Task: estimate the PBEsol result for In3Ga2N5 (I-4m2).
Answer: unit-cell volume 274.7 Å³ and number of formula units Z 2

Q: What does PBE give for LaRu2P2 (I4/mmm)?
A: The unit-cell volume is 178.4 Å³ and the number of atoms in the cell is 10.

Task: estimate the PET-OMAD-S (machine-learned potential) result for MgPt3Ga3 (R-3).
Answer: unit-cell volume (hexagonal axes, 42 atoms) 674.2 Å³

Q: What does HSE06 give for BeZnSi2P4 (I-4)?
A: The unit-cell volume is 284.9 Å³ and the number of formula units Z is 2.

Q: What does PBEsol give for AuZn5 (P21/m)?
A: The unit-cell volume (Z = 2) is 175.0 Å³.

Q: What does r²SCAN give for Ga2SiO5 (Pnma)?
A: The unit-cell volume (Z = 4) is 360.0 Å³ and the volume per atom is 11.25 Å³.

Task: estimate the PBE result for Cs7RbPb2Cl12 (R32).
Answer: unit-cell volume (hexagonal axes) 2616 Å³, number of atoms in the cell 66 and volume per atom 39.63 Å³

Task: estimate the PBEsol result for γ′-NbCo3.
Answer: unit-cell volume (Z = 1) 46.17 Å³

Task: estimate the vdW-DF2 result for NbRh2Zn (Fm-3m).
Answer: unit-cell volume 257.9 Å³, number of atoms in the cell 16 and volume per atom 16.12 Å³

Task: estimate the r2SCAN+rVV10 result for CuHg2AsSe4 (Cm).
Answer: unit-cell volume (Z = 2) 416.5 Å³

Q: What does PBEsol give for Ni2CuZn2Si (P4/mmm)?
A: The unit-cell volume (Z = 1) is 69.30 Å³ and the volume per atom is 11.55 Å³.

Q: What does r²SCAN give for K2RbOBr (P4/mmm)?
A: The unit-cell volume is 149.0 Å³, the number of atoms in the cell is 5 and the volume per atom is 29.80 Å³.

Task: estimate the r²SCAN result for Fr2CuBr5 (P4/mmm).
Answer: unit-cell volume 309.6 Å³, number of formula units Z 1 and volume per atom 38.69 Å³

Q: What does MS2 give for GaBP2 (P3m1)?
A: The unit-cell volume is 127.6 Å³, the number of atoms in the cell is 8 and the volume per atom is 15.95 Å³.

Task: estimate the PBEsol result for CaBe2As2 (P-3m1).
Answer: unit-cell volume (5 atoms) 86.83 Å³

Q: What does r²SCAN give for La3Pd8Zn3 (C2/m)?
A: The unit-cell volume (28 atoms) is 534.0 Å³.